Simulation summary

When beta-MoGe$_2$ is calculated with OFR2, the DOS near E$_F$ (about ±0.2 eV) is 0.201 states/eV per atom and the average v$_F$ is 3.973 10⁵ m/s.
When monoclinic Hg$_3$Ga$_2$I$_2$ (P2/m) is calculated with r²SCAN+rVV10, the DOS at the Fermi level is 0.21 per eV per atom.
We ran HSE06 with spin–orbit coupling on conduction-band electrons in orthorhombic Mg$_2$(PO$_4$)Cl (Pna2$_1$) and found that its Seebeck coefficient at 600 K and a carrier concentration of 1e+18 cm⁻³ is -473 uV/K, its Seebeck coefficient at 600 K and a carrier concentration of 1e+19 cm⁻³ is -278 uV/K and its Seebeck coefficient at 600 K and a carrier concentration of 1e+20 cm⁻³ is -110 uV/K.
When tetragonal LaPd$_2$GaGe (P4/nmm) is calculated with DFT (r2SCAN), the optical reflectivity R at 450 nm is 42 %, the optical reflectivity R at 550 nm is 51 %, the optical reflectivity R at 633 nm is 56 % and the optical reflectivity R at 650 nm is 57 %.
When rhombohedral AlTi$_2$NbN$_4$ (R3m) (in the CrTi$_2$NbN$_4$ lattice) is calculated with DFT (r2SCAN), the mean nearest-neighbour distance is 2.097 Å and the average nearest-neighbor distance at the 6-coordinate Al site is 2.061 Å.
When tetragonal Y$_3$Ge$_2$ (P4/mbm) is calculated with r²SCAN, for the best-conducting or the mean polarisation (remark: above a zero of ε1 at 0.57 eV that is too damped to count), the lowest plasmon excitation energy (polarization-averaged or polarized along the best-conducting direction) is 14.84 eV.
We ran DFT (r2SCAN) on monoclinic ZnScNb$_2$N$_5$ (C2/m) and found that its volume per atom is 12 Å^3/atom.
When In3AlN4 (Cm) is calculated with hybrid DFT (HSE06), the calculated minimum vertical gap between the valence and conduction bands is 1.41 eV.
When tetragonal ScZrRh$_2$ (P4/mmm) is calculated with DFT (r2SCAN), the shear modulus G is 23.5 GPa, the elastic modulus (E) is 67.4 GPa, the Poisson's ratio is 0.43, the ρ is 8.27 g/cc, the modulus of hydrostatic compression is 162 GPa and the A^U is 19.
We ran r²SCAN+U+rVV10 on monoclinic FeF$_2$·2H$_2$O (C2/m) and found that its EFG V$_{zz}$ (H) is 3.55 ×10²¹ V/m², its EFG asymmetry parameter η at the H site is 0.14, its H NQCC (absolute value) is 0.245 MHz, its H NQR frequency ν$_{NQR}$ (highest line) is 0.193 MHz, its EFG V$_{zz}$ (F) is -3.83 ×10²¹ V/m² and its EFG asymmetry parameter η at the F site is 0.26.
We ran r²SCAN with spin–orbit coupling on beta-Rb$_2$CO$_3$ and found that its spin-orbit-induced spin splitting in the valence band is 0.00 meV, its spin-splitting coefficient α$_{VB}$ is 0.00 eV Å, its conduction-band spin splitting is 0.00 meV and its conduction-band spin-splitting constant α is 0.00 eV Å.
When orthorhombic CaFe$_2$O$_4$ (Pnma) is calculated with r²SCAN with spin–orbit coupling, the magnetocrystalline anisotropy constant is 0.50 MJ/m³ and the magnetic anisotropy energy (MAE) is 0.12 meV per magnetic atom.
We ran Monte Carlo on r²SCAN's valleys on tetragonal Zn$_2$GeSe$_4$ (I-42m) (bands: r2scan, direction: fastest, kelvin: 300, field: 100, length: 50) and found that its Monte Carlo electron mobility along the field is 200 cm²/(V s).
We ran DFT (PBEsol) on orthorhombic La$_2$InSi (Amm2) and found that its electrical resistivity at 300 K is 95 micro-ohm cm.
We ran hybrid DFT (HSE06) on monoclinic SrGeMoO$_5$ (C2/c) and found that its calculated band gap is 1.3 eV.
When the Hg$_{0.0625}$Zn$_{0.6875}$Cd$_{0.25}$Se/ZnSe interface, coherently strained to (001)-oriented GaAs is calculated with HSE06 with spin–orbit coupling, the ΔE$_c$ (ZnSe relative to Hg$_{0.0625}$Zn$_{0.6875}$Cd$_{0.25}$Se) is 0.443 eV, the ΔE$_v$ (Hg$_{0.0625}$Zn$_{0.6875}$Cd$_{0.25}$Se relative to ZnSe) is 0.115 eV, the calculated E$_g$(Hg$_{0.0625}$Zn$_{0.6875}$Cd$_{0.25}$Se) is 1.761 eV and the calculated E$_g$(ZnSe) is 2.318 eV.